Calculated properties

r²SCAN run on monoclinic Au₃BiO₆ (C2/m), T/K = 300 finished: frequency below which heat is carried (50%) = 50 cm-1, frequency below which heat is carried (90%) = 180 cm-1
r2SCAN+rVV10 run on rhombohedral Na₂TeBr₆ (R3̄), T/K = 300 finished: frequency below which heat is carried (50%) = 28 cm-1, frequency below which heat is carried (90%) = 78 cm-1
r²SCAN run on tetragonal AlSr₂O₃F (P4/nmm), T/K = 300 finished: frequency below which heat is carried (50%) = 85 cm-1, frequency below which heat is carried (90%) = 453 cm-1
r2SCAN+U run on monoclinic SrMo₃O₁₄P₂ (P2₁/m), T/K = 600 finished: frequency below which heat is carried (90%) = 377 cm-1
r²SCAN run on orthorhombic GaScBa₂O₅ (Imma), T/K = 600 finished: frequency below which heat is carried (50%) = 58 cm-1, frequency below which heat is carried (90%) = 360 cm-1
r²SCAN run on monoclinic CuTi₂O₁₀P₂ (P2₁/c), T/K = 300 finished: frequency below which heat is carried (50%) = 72 cm-1, frequency below which heat is carried (90%) = 271 cm-1
r²SCAN run on tetragonal Ca₂Sr₂P₂O (I4/mmm), T/K = 300 finished: frequency below which heat is carried (50%) = 55 cm-1, frequency below which heat is carried (90%) = 236 cm-1
r²SCAN run on tetragonal Os₄CeB₄ (P4₂/n), T/K = 300 finished: frequency below which heat is carried (50%) = 72 cm-1, frequency below which heat is carried (90%) = 154 cm-1
r²SCAN run on Sr2ZnS3 (Pnma), at 300 K finished: frequency below which heat is carried (50%) = 51 cm-1, frequency below which heat is carried (90%) = 126 cm-1
r²SCAN run on arsenopyrite-type FeAsTe, T/K = 300 finished: frequency below which heat is carried (50%) = 73 cm-1, frequency below which heat is carried (90%) = 135 cm-1
r2SCAN+rVV10 run on BiSiTe3 (P-31m), at 300 K finished: frequency below which heat is carried (50%) = 25 cm-1, frequency below which heat is carried (90%) = 61 cm-1
r²SCAN run on cubic indium nitride, T/K = 300 finished: frequency below which heat is carried (50%) = 94 cm-1, frequency below which heat is carried (90%) = 162 cm-1
r²SCAN run on monoclinic Mo₂InBi₃O₁₂ (C2/c), T/K = 600 finished: frequency below which heat is carried (50%) = 40 cm-1, frequency below which heat is carried (90%) = 442 cm-1
r²SCAN run on rhombohedral Cr₃GaMg₂S₈ (R3̄m), T/K = 300 finished: frequency below which heat is carried (50%) = 52 cm-1, frequency below which heat is carried (90%) = 153 cm-1
r²SCAN run on aluminium cyclohexaphosphate (aluminum metaphosphate), T/K = 300 finished: frequency below which heat is carried (50%) = 69 cm-1, frequency below which heat is carried (90%) = 277 cm-1
r²SCAN run on half-Heusler HfRhSb (F-43m), at 600 K finished: frequency below which heat is carried (50%) = 77 cm-1, frequency below which heat is carried (90%) = 148 cm-1